DFT results

When CsFe(SO4)2 (P-3) (absolute temperature 300 K) is calculated with r2SCAN+U, the lattice component of thermal conductivity (κl) is 1.6 W m-1 K-1, the isotope-pure lattice thermal conductivity (LTC) is 1.6 W m-1 K-1 and the isochoric heat capacity per unit volume is 1.80 MJ/(m³ K). We ran r2SCAN+rVV10 on ZnInGaSe3S (P1) (at 300 K) and found that its a-axis lattice thermal conductivity is 5.8 W m-1 K-1, its κL along b is 6.1 W m-1 K-1 and its phonon thermal conductivity parallel to c is 7.8 W m-1 K-1. When CsLuS2 (P63/mmc) (absolute temperature 600 K) is calculated with r2SCAN+rVV10, the lattice component of thermal conductivity (κl) is 2.0 W m-1 K-1, the isotope-pure lattice thermal conductivity (LTC) is 2.0 W m-1 K-1, the lattice thermal conductivity including grain-boundary scattering (100 nm grains) is 1.6 W m-1 K-1, the lattice thermal diffusivity is 1.3 mm²/s, the isochoric heat capacity per unit volume is 1.50 MJ/(m³ K) and the heat-capacity-weighted mean anharmonic linewidth relative to frequency (%) is 3.6. We ran r2SCAN meta-GGA on YAlTiO5 (Pbam) (at 600 K) and found that its a-axis lattice thermal conductivity is 3.0 W m-1 K-1, its κL along b is 4.5 W m-1 K-1 and its phonon thermal conductivity parallel to c is 4.3 W m-1 K-1.